DFT results

Compound & Symmetry & Case & Theory & ZPL energy for hole capture by the +1 charge state [eV] & Lattice reorganization energy λ (h⁺ capture, initial q = +1) [eV] & Mean energy of the phonons coupled to hole capture by a centre of charge +1 [meV] & Lower bound to the Huang-Rhys S factor for hole capture at a centre in charge state +1 & Classical barrier ΔEb for non-radiative hole capture in the +1 charge state [eV] & Peak photon energy emitted if hole capture by the +1 charge state is radiative [eV] \\
\hline
AsInS₃ & Pnma & point defect Asᵢ & r2SCAN+rVV10 with HSE06 band edges & 1.44 & 0.40 & 17 & 22.9 & 0.69 & 1.04 \\